Computed values

Crystal & Symmetry & Functional & Volume [Å³/atom] \\
\hline
tetragonal AlNb₂Ta & P4/mmm & PET-OMAD-S (machine-learned potential) & 17 \\
orthorhombic Hf₅Mg₃ & Pmm2 & DFT (r2SCAN) & 22 \\